LuBiO2 (R-3m, No. 166) by HSE06 + spin-orbit coupling -> ni(300 K) 5.3e+21 cm⁻³, ni(600 K) 5.3e+21 cm⁻³, ni(900 K) 5.3e+21 cm⁻³
La4N2Te2S (C2/m, No. 12) by r²SCAN + spin-orbit coupling (remark: The undoped crystal's own electrons and holes change the coefficient by 10 μV/K or more up to 10¹⁹ per cm³ at 900 K, and the second set's often at heavier doping and lower temperature too. Those values hang on the gap, and on giving electrons and holes the same relaxation time. r2SCAN usually makes a gap too narrow. HSE06 gives these bands a gap of 1.10 eV) -> ni(600 K) 5.1e+16 cm⁻³, ni(900 K) 1.3e+18 cm⁻³
Cu3PSe4 (Pmn21) by r²SCAN + spin-orbit coupling (remark: The undoped crystal's own electrons and holes change the coefficient by 10 μV/K or more up to 10¹⁹ per cm³ at 600 K and up to 10²⁰ at 900 K, and the second set's often at heavier doping and lower temperature too. Those values, of which some even have their sign reversed, hang on the gap, and on giving electrons and holes the same relaxation time. r2SCAN usually makes a gap too narrow. HSE06 gives these bands a gap of 1.02 eV) -> ni(300 K) 8.4e+15 cm⁻³, ni(600 K) 1.2e+18 cm⁻³, ni(900 K) 1.1e+19 cm⁻³
LiGe (I41/a, No. 88) by r²SCAN + spin-orbit coupling (remark: The undoped crystal's own electrons and holes change the coefficient by 10 μV/K or more up to 10²⁰ per cm³ at 300 K, up to 10²⁰ at 600 K and up to 10²⁰ at 900 K, and the second set's often at heavier doping and lower temperature too. Those values, of which some even have their sign reversed, hang on the overlap, and on giving electrons and holes the same relaxation time. r2SCAN can close a real gap. HSE06 gives these bands no gap) -> ni(300 K) 1.5e+20 cm⁻³, ni(600 K) 1.8e+20 cm⁻³, ni(900 K) 2.5e+20 cm⁻³
BaLaAuTe3 (Cmcm, No. 63) by r²SCAN + spin-orbit coupling (remark: The undoped crystal's own electrons and holes change the coefficient by 10 μV/K or more up to 10¹⁸ per cm³ at 900 K, and the second set's often at heavier doping and lower temperature too. Those values hang on the gap, and on giving electrons and holes the same relaxation time. r2SCAN usually makes a gap too narrow. HSE06 gives these bands a gap of 1.17 eV) -> ni(600 K) 3.4e+15 cm⁻³, ni(900 K) 1.7e+17 cm⁻³
InCl (Cmcm, No. 63) by r²SCAN + spin-orbit coupling -> ni(600 K) 7e+14 cm⁻³, ni(900 K) 5.7e+16 cm⁻³
PbSnTe2 (P4/mmm) by r²SCAN + spin-orbit coupling (remark: The undoped crystal's own electrons and holes change the coefficient by 10 μV/K or more up to 10¹⁹ per cm³ at 300 K, up to 10¹⁹ at 600 K and up to 10²⁰ at 900 K, and the second set's often at heavier doping and lower temperature too. Those values hang on the gap, and on giving electrons and holes the same relaxation time. r2SCAN usually makes a gap too narrow. HSE06 gives these bands a gap of 0.04 eV) -> ni(300 K) 2.1e+18 cm⁻³, ni(600 K) 1.1e+19 cm⁻³, ni(900 K) 2.8e+19 cm⁻³
c-BP by r²SCAN + spin-orbit coupling -> ni(900 K) 2.2e+16 cm⁻³